Calculated properties

RuPt3Al4 (P4/mmm, tetragonal); MACE-MPA-0 (machine-learned potential); unit cell volume 113.8 Å³; number of formula units Z 1
Mo5W4 (P-3m1, trigonal); PET-MAD-S 1.6 (machine-learned potential); unit cell volume 143.1 Å³; number of formula units Z 1
ScNbGa2 (P4/mmm, tetragonal); PBEsol; unit cell volume (4 atoms) 67.23 Å³; volume per atom 16.81 Å³
Pt5In2 (Cccm, orthorhombic); PET-MAD-S 1.6 (machine-learned potential); unit cell volume 479.3 Å³; number of formula units Z 4